Computed values

Task: estimate the hybrid DFT (HSE06) result for a zinc vacancy in Zn<sub>3</sub>Se<sub>2</sub>S [Cc, no. 9] (4a site at (0.02, 0.42, 0.01)) (remark: further charges may be stable).
Answer: transition level above valence band (+2/0) 0.37 eV, transition level below conduction band (+2/0) 2.30 eV, transition level above valence band (0/-1) 0.60 eV, transition level below conduction band (0/-1) 2.07 eV, transition level above valence band (-1/-2) 0.93 eV and transition level below conduction band (-1/-2) 1.74 eV

Q: What does r²SCAN with HSE06 band edges give for an oxygen vacancy in lithium tungsten oxide Li<sub>4</sub>WO<sub>5</sub> [P-1, no. 2] (lattice site 2i, frac. coords [0.28, 0.01, 0.25]) (remark: further charges may be stable)?
A: The transition level above valence band (+2/+1) is 3.77 eV, the transition level below conduction band (+2/+1) is 1.29 eV, the transition level above valence band (+1/0) is 4.31 eV and the transition level below conduction band (+1/0) is 0.75 eV.

Q: What does hybrid DFT (HSE06) give for interstitial hydrogen in YBi(PO<sub>4</sub>)<sub>2</sub> [I-4m2, no. 119]?
A: The transition level above valence band (+1/-1) is 3.96 eV and the transition level below conduction band (+1/-1) is 2.28 eV.

Q: What does DD-RSH-CAM give for an oxygen vacancy in normal spinel magnesium orthotitanate?
A: The transition level above valence band (+2/+1) is 3.28 eV, the transition level below conduction band (+2/+1) is 5.03 eV, the transition level above valence band (+1/0) is 5.49 eV, the transition level below conduction band (+1/0) is 2.82 eV and the transition level above valence band (0/-1) is 6.71 eV.

Q: What does PBE0 give for magnesium on the gallium site complexed with magnesium on the gallium site in beta-gallium oxide [C2/m, no. 12]?
A: The transition level above valence band (+1/0) is 0.87 eV, the transition level above valence band (0/-1) is 1.26 eV and the transition level above valence band (-1/-2) is 1.53 eV.

Task: estimate the r²SCAN with HSE06 band edges result for Sn on In's site in 2H-CuInO2 [P63/mmc].
Answer: transition level above valence band (+1/0) 1.58 eV and transition level below conduction band (+1/0) 0.10 eV

Q: What does hybrid DFT (HSE06) give for aluminum on the silicon site in Li<sub>4</sub>Ca<sub>2</sub>MgSi<sub>2</sub>N<sub>6</sub> [C2/m, no. 12] (remark: further charges may be stable)?
A: The transition level above valence band (0/-1) is 0.63 eV and the transition level below conduction band (0/-1) is 3.96 eV.

Task: estimate the r²SCAN with HSE06 band edges result for antisite hafnium on the potassium sublattice in potassium hafnium hydride K<sub>2</sub>HfH<sub>6</sub> [P-62m, no. 189].
Answer: transition level above valence band (+3/+2) 2.61 eV, transition level below conduction band (+3/+2) 2.27 eV, transition level above valence band (+2/+1) 3.36 eV, transition level below conduction band (+2/+1) 1.53 eV, transition level above valence band (+1/0) 3.51 eV and transition level below conduction band (+1/0) 1.38 eV

Q: What does r²SCAN with HSE06 band edges give for La on Hg's site in Cu2HgIn2S5 [Cm]?
A: The transition level above valence band (+1/0) is 0.74 eV and the transition level below conduction band (+1/0) is 0.01 eV.

Q: What does DD-RSH-CAM give for the oxygen self-interstitial in beta-barium orthotitanate?
A: The transition level above valence band (+2/+1) is 1.68 eV, the transition level below conduction band (+2/+1) is 5.62 eV, the transition level above valence band (+1/0) is 1.77 eV, the transition level below conduction band (+1/0) is 5.54 eV, the transition level above valence band (0/-2) is 3.75 eV and the transition level below conduction band (0/-2) is 3.55 eV.

Q: What does DFT (r2SCAN) give for a vacancy of O next to interstitial H in hexagonal La2O3 [P-3m1]?
A: The transition level above valence band (-2/-3) is 4.26 eV.

Task: estimate the hybrid DFT (HSE06) result for chlorine on the oxygen site in pyrite-type tin dioxide.
Answer: transition level above valence band (+1/0) 2.57 eV and transition level below conduction band (+1/0) 0.00 eV
Experimentally, SnO2 (rutile, P42/mnm) has a defect level below the conduction band of 0.12 eV (for Cl, donor).